DFT results

At the r²SCAN shifted to the HSE06 gap level, K₃MnRh₃S₈ (space group R3̄m) shows a RI at 589 nm (polarization ⊥ c) of 3.72 and an index of refraction along c at a wavelength of 589 nm of 2.59.